DFT results

Formula  Symmetry  System  Theory  Peak electron drift velocity [10⁷ cm/s]  Electric field to reach 90% of the maximum electron drift velocity [kV/cm]  Electric field at peak electron drift velocity [kV/cm]  Percentage fall in electron velocity from its maximum on doubling the field [%]  Electron drift velocity at 100 kV/cm [10⁷ cm/s]  Average carrier energy for electrons under a 100 kV/cm applied field [eV]
rutile GeO2  P42/mnm  bands: hse06, direction: fastest, kelvin: 300, field: 100, length: 50  ensemble Monte Carlo (on r2SCAN's valleys corrected by HSE06)  2.80  360  520  30  1.59  0.063